Simulation summary

* rhombohedral ordered AgIn0.5Ga0.5 in R-3m, rhombohedral: DFT-r2SCAN CIELAB lightness L* 92, CIELAB a* 0.00, CIE b* -1, CIELAB chroma 1
* hexagonal Ti4InAlN2 in P-6m2, hexagonal: DFT-r2SCAN CIELAB lightness L* 77, CIELAB a* -3, CIE b* 1, CIELAB chroma 3
* monoclinic La6BiP2S3 in C2/m, monoclinic: r²SCAN+rVV10 CIELAB lightness L* 57, CIELAB a* -5, CIE b* -4, CIELAB chroma 6
* orthorhombic Hf2Ni2Al in Cmmm, orthorhombic: DFT-r2SCAN CIELAB lightness L* 76, CIELAB a* 3, CIE b* 1, CIELAB chroma 3